First-principles data

r2SCAN predicts that TiMo2GaC2 (space group P63/mmc) has an elastic constant (C11) of 408 GPa, an elastic constant (C12) of 156 GPa, an elastic constant (C13) of 155 GPa, an elastic constant (C33) of 390 GPa and an elastic constant (C44) of 159 GPa.
HSE06 predicts that a defect pair of a Si-for-Hf substitution and a W-for-Hf substitution (Si_Hf–W_Hf) in monoclinic HfO2 (space group P21/c) has a transition level above valence band (0/-1) of 4.72 eV, a transition level below conduction band (0/-1) of 0.97 eV, a transition level above valence band (-1/-2) of 4.88 eV and a transition level below conduction band (-1/-2) of 0.81 eV.
r2SCAN gives Sc2Ni5GaB2 (space group P4/mbm) a mean Bader charge (Sc) of 1.58 e, a mean Bader charge (Ni) of -0.44 e, a mean Bader charge (Ga) of 0.08 e and a mean Bader charge (B) of -0.51 e.
G0W0 from r2SCAN gives O3 Pb2 (space group P21/c) (r2SCAN-optimized structure) a calculated band gap of 2.22 eV.
r2SCAN gives Ba2 Ca2 Cu3 Hg1 O8 (space group P4/mmm) a nearest neighbours (Cu–O) of 1.93 Å, a nearest neighbours (Hg–O) of 1.98 Å, a nearest neighbours (Ca–O) of 2.48 Å and a nearest neighbours (Ba–O) of 2.72 Å.
r2SCAN+rVV10 predicts that CsTlCeCl6 (space group P-31c) has a nearest neighbours (Ce–Cl) of 2.63 Å, a nearest neighbours (Tl–Cl) of 3.16 Å and a nearest neighbours (Cs–Cl) of 3.41 Å.
r2SCAN gives Ti2 W1 Zr1 (space group P4/mmm) a formation energy of 0.08 eV per atom.
r2SCAN+rVV10 predicts that Np1 Rb1 S2 (space group P63/mmc) has an effective density of valence states at 300 K of 7.6e+19 per cm³, a distance to the next valence band of its spin of 0.00 eV and a distance to the valence top of the other spin of 2.36 eV.
r2SCAN+rVV10 gives Rb2 Se6 U1 Y2 (space group C2/m) a formation energy of -1.89 eV per atom.
r2SCAN with HSE06 band edges predicts that an Al-for-Si substitution (Al_Si) in As1 Be1 P1 Si1 (space group I212121) (in the growth environment that most promotes this defect) has a formation energy with Fermi level in mid gap of 0.29 eV.
r2SCAN+rVV10 gives amorphous Si93Zr7 oxynitride with 62% N (remark: a learned potential made the glass) a harmonic heat capacity (500 K) of 0.890 J/(g K) and a harmonic heat capacity (600 K) of 0.953 J/(g K).
r2SCAN predicts that Ba2 O8 P2 Sr1 (space group R-3m) has a bulk modulus of 83 GPa.